DFT results

According to r2SCAN, CaAgCu₂F₈ (I4̄, no. 82) has an electron effective mass of 4.00 electron masses.
At the r2SCAN+rVV10 level, SrCa₈As₆ (R3̄, no. 148) shows an electron effective mass of 1.00 electron masses.
According to HSE06+D3(BJ), TaCl₃Br (C2/m, no. 12) has an electron effective mass of 1.91 electron masses.
At the r2SCAN level, Cu₃VTe₂Se₂ (Cmm2, no. 35) shows an electron effective mass of 2.00 electron masses.
At the mBJ level, MoCl₆ (P3̄1m, no. 162) (at 2 GPa) shows an electron effective mass of 1.31 electron masses.
At the r2SCAN+rVV10 level, Cs3SbBr6 (P42/m) shows an electron effective mass of 0.79 electron masses.
At the r2SCAN level, Ba2Ca2OSe2F2 (I4/mmm) shows an electron effective mass of 0.69 electron masses.
At the r2SCAN level, KAgB2Cl8 (R-3) shows an electron effective mass of 1.10 electron masses.
At the r2SCAN level, YNbO₄ (Cmmm, no. 65) shows an electron effective mass of 0.90 electron masses.
According to r2SCAN+rVV10, Cs₂KGaCl₆ (Fm3̄m, no. 225) has an electron effective mass of 0.61 electron masses.
At the r2SCAN+U level, SrCoF₆ (R3̄, no. 148) shows an electron effective mass of 10.00 electron masses.
According to r2SCAN+rVV10, Cs₆O(AsO₄)Br (F4̄3m, no. 216) has an electron effective mass of 0.40 electron masses.
At the HSE06+D3(BJ) level, C12H16CdN2S8 (C2/m) shows an electron effective mass of 1.53 electron masses.
According to r2SCAN, Li2BiPuO6 (R-3) has an electron effective mass of 2.30 electron masses.
According to TASK, Ge4S3Te (C2/m) has an electron effective mass of 0.08 electron masses.
According to r2SCAN+rVV10, Ba₅Ga₄Se₁₀ (Fmm2, no. 42) has an electron effective mass of 0.73 electron masses.